Simulation summary

formula; symmetry; case; method; heat of formation [eV/atom]
Ag2CdSe4Si; Pmn21, orthorhombic; -; r²SCAN; -0.45
In4SSe; R3m, rhombohedral; periodic 1/1 multilayer; HSE; -0.31
CoIr2Ta; Ama2, orthorhombic; -; r²SCAN; -0.50
Gd8O48Sc8TeW7; P1, triclinic; -; r²SCAN; -3.15
GePd4Si; P4/mmm, tetragonal; -; GGA-PBEsol; -0.57
Y4ON3; Pm-3m; -; r²SCAN; -2.30
C14 WBe2; P63/mmc; -; r²SCAN; -0.32
RbRuCl6; Cccm; -; r²SCAN+rVV10; -1.15
CdGeSe2Sn3Te3; P3m1, trigonal; -; r²SCANh; -0.32
Mg2Pt3Sn2; R3m, rhombohedral; -; r²SCAN; -0.71
FeRuSb2V2; Pm, monoclinic; -; r²SCAN; -0.21
Ru2ScSi2; Pbcm, orthorhombic; -; r²SCAN; -0.86
BaILaO2; P21/m, monoclinic; -; r²SCAN+rVV10; -3.08
MgS2Te2Zn3; Amm2, orthorhombic; -; r²SCAN; -0.85
AgZr2; I4/mmm, tetragonal; -; SCAN; -0.14
Ni5P4Ti3; Pm, monoclinic; -; r²SCAN; -0.97